Computed values

With r²SCAN, we obtain for Sc6Pt2C in P21/c a formation energy of -0.87 eV/atom.
Calculations on Mo3Ga8 in C2/m with r²SCAN yield a nearest neighbours (Mo–Ga) of 2.54 Å and a nearest neighbours (Ga–Ga) of 2.62 Å.
With r²SCAN, we obtain for Ba₃MgO₉Tc₂ in P3̄m1, no. 164 a nearest neighbours (Tc–O) of 1.92 Å, a nearest neighbours (Mg–O) of 2.11 Å and a nearest neighbours (Ba–O) of 2.84 Å.
With r2SCAN+rVV10, we obtain for a-Sb₄₀Se₃₈S₂₂ (remark: a learned potential made the glass) an electronic dielectric constant of 9.78 and a static dielectric constant of 29.8.
With HSE, we obtain for ordered Mg₀.₅Zn₀.₅O in Pmn2₁, no. 31 a calculated band gap of 3.50 eV. When Mg0.5Zn0.5O (alloy) is measured, the band gap is 4.5 eV (film, metastable solid solution).
Calculations on AsBa₂BiCa₂O in I4mm, no. 107 with r2SCAN+rVV10 and r2SCAN yield an elastic constant (C11) of 91.0 GPa, an elastic constant (C12) of 34.0 GPa, an elastic constant (C13) of 22.4 GPa, an elastic constant (C33) of 76.3 GPa, an elastic constant (C44) of 22.2 GPa and an elastic constant (C66) of 54.3 GPa.
Calculations on Cl₁₂NiRb₄Sb in Cmmm, no. 65 with r2SCAN+U+rVV10 yield a volume of 26.8 Å³/atom.
Calculations on TlIrP2S7 in C2 with r²SCAN yield an electron density of states mass of 2.2 m_e, an effective density of conduction states at 300 K of 8.2e+19 per cm³, a distance to the next conduction band of 0.10 eV, a hole mass of 3.4 m_e, a hole density of states mass of 6.8 m_e and an effective density of valence states at 300 K of 4.4e+20 per cm³.
With r²SCAN, we obtain for O₉P₂Pb₄ in P2₁/c, no. 14 a bulk modulus of 33 GPa.
Calculations on a-Al₂O₃-HfO₂-TiO₂-La₂O₃ (molar ratio 45.5:27.3:21.2:6.1) with r²SCAN (remark: a learned potential made the glass) yield a static dielectric constant of 14.248.
Calculations on Cs₃F₆K₂Rb in C2/m, no. 12 with r²SCAN yield a quadrupole coupling size (K) of 1.72 MHz and a highest NQR line (K) of 0.859 MHz.
Calculations on orthorhombic ZrSi₂(001) grown on tetragonal TiSb₂(110) with r2SCAN+rVV10 yield a work of separation of 2.03 J/m², a shortest distance across of 2.50 Å and a contact potential of -0.601 eV.
Calculations on the PbHfO₃/YScO₃ heterojunction on PrScO₃(001) with a dielectric-dependent hybrid + SOC (remark: this method failed a lab check: barrier for electrons) yield an electron barrier from the first layer into the second of 2.146 eV.
With r²SCAN, we obtain for La2Rh2Au in Cmmm a formation energy of -0.80 eV/atom.
With r2SCAN+rVV10, we obtain for C₁₃H₁₅AlN₂ in P1̄, no. 2 a distance to the next valence band of 0.22 eV.
With r²SCAN, we obtain for PtSn₄Sr in Cmcm, no. 63 a plasma frequency of 4.35 eV, a rms Fermi velocity of 6.31 ×10⁵ m/s, a resistivity times mean free path of 18.0 ×10⁻¹⁶ Ω m², a lowest plasma frequency of 3.93 eV, a highest plasma frequency of 4.64 eV and a resistivity times mean free path along best axis of 15.6 ×10⁻¹⁶ Ω m².
Calculations on the In₂Sb₄SnZn (101) surface in I4̄2m, no. 121 (terminated by half a layer of Zn, with Sb beneath) with r2SCAN+rVV10 yield a surface energy of 0.72 J/m2.
With r2SCAN+rVV10, we obtain for C₁₈H₁₄N₄OS in P2₁, no. 4 an electron effective mass of 15.00 m_e.
With r²SCAN, we obtain for Ca₁₂Sr₃Zn in P4/mmm, no. 123 a resistivity times mean free path along worst axis of 26.5 ×10⁻¹⁶ Ω m².
Calculations on ErPt3Al5 in Pnma with r²SCAN yield an absorption of a small sphere in water (400 to 700 nm) of 21 μm²/μm³ and an absorption of a small sphere in water (700 to 1350 nm) of 4.6 μm²/μm³.
With HSE06+BSE, we obtain for aluminium nitride (AlN) in F4̄3m, no. 216 (+4.5% [110]/[001] shear strain) a refractive index at 589 nm with excitons of 2.275. In experiments on unstrained AlN (wurtzite, P63mc), the refractive index is 2.2 (300 K).
With r²SCAN, we obtain for CoGa₅Ti in P4/mmm, no. 123 a plasma energy (a) of 5.3 eV and a plasma energy (c) of 3.6 eV.
Calculations on p-type transport in ordered Mg₀.₅Cd₀.₅Te in Pmc2₁, no. 26 with r2SCAN + SOC yield a Seebeck coefficient at 900 K (doping 1e+18 per cm³) of 665 μV/K, a Seebeck coefficient at 900 K (doping 1e+19 per cm³) of 467 μV/K, a Seebeck coefficient at 900 K (doping 1e+20 per cm³) of 273 μV/K and a Seebeck coefficient at 900 K (doping 1e+21 per cm³) of 104 μV/K.
With r2SCAN+rVV10, we obtain for trigonal MgAl₂C₂(0001) grown on rhombohedral RbLaSe₂(0001) a work of separation of 0.167 J/m², a shortest distance across of 3.68 Å and an interface dipole of 0.298 eV.
With r2SCAN+rVV10, we obtain for Rb2Ag2TiSe4 in C222 a field gradient Vzz (Rb) of -2.28 ×10²¹ V/m², a field gradient's asymmetry (Rb) of 0.81, a quadrupole coupling size (Rb) of 7.36 MHz, a highest NQR line (Rb) of 4.06 MHz, a field gradient Vzz (Ti) of -1.28 ×10²¹ V/m² and a field gradient's asymmetry (Ti) of 0.09.
Calculations on Rb₃PuO₄(OH)₂·H₂O in P2₁/c, no. 14 with r²SCAN yield an energy above hull of 0.0 meV/atom, a cohesive energy of 4.13 eV/atom, a density of 4.71 g/cm³ and a formation energy with spin-orbit coupling of -1.846 eV/atom.
With GGA-PBEsol, we obtain for AcInMg₂ in Fm3̄m, no. 225 a density of 6.08 g/cm³, an energy above competing phases of 164 meV/atom and a states at Fermi level of 0.38 per eV per atom.
With r²SCAN, we obtain for In₆Sn₂Sr in P4/mmm, no. 123 a states at Fermi level with spin-orbit coupling of 0.41 per eV per atom.
With PET-OMat-S (machine-learned potential), we obtain for KSTl in P3m1, no. 156 a lowest optical phonon at the zone centre (negative if imaginary) of 76.99 cm⁻¹.
Calculations on Y8C3O2 in C2/m with r²SCAN yield an elastic constant (C11) of 172 GPa, an elastic constant (C12) of 47.3 GPa, an elastic constant (C13) of 36.4 GPa, an elastic constant (C22) of 170 GPa, an elastic constant (C23) of 36.2 GPa and an elastic constant (C33) of 183 GPa.
Calculations on palladium cobalt oxide delafossite with r2SCAN+D3 yield a bulk modulus of 235 GPa. Experimentally, it has a bulk modulus of 224 GPa (delafossite, 3rd-order Birch-Murnaghan fit, high-pressure XRD).
Calculations on kotulskite (palladium monotelluride) with DFT-LDA yield a density of states within about 0.4 eV of the Fermi level of 0.533 states/eV per atom.